First-principles data

Formula, Symmetry, Functional, Result
V3Ru5CuGe, Cm, "r²SCAN, harmonic", "maximum phonon energy ħω_max (r²SCAN) 329 cm^-1; lowest phonon frequency at cell-doubling wave vectors from r2SCAN (negative values denote imaginary modes) 70 cm^-1; ω_upper/ω_lower of the lowest phonon gap (r2SCAN, 1 if none) 1; square root of the one-axis MSD of germanium atoms at 0 K calculated with the r²SCAN functional 0.0361 angstrom; average vibrational frequency of Ge (r2SCAN) 200 cm^-1; r²SCAN average force constant of germanium 185 N/m"
MgSnO2F2, Pca21, "r²SCAN, harmonic", "maximum phonon energy ħω_max (r²SCAN) 766 cm^-1; lowest phonon frequency at cell-doubling wave vectors from r2SCAN (negative values denote imaginary modes) 55 cm^-1; ω_upper/ω_lower of the lowest phonon gap (r2SCAN, 1 if none) 1; square root of the one-axis MSD of tin atoms at 0 K calculated with the r²SCAN functional 0.03 angstrom; average vibrational frequency of Sn (r2SCAN) 217 cm^-1; r²SCAN average force constant of tin 454 N/m"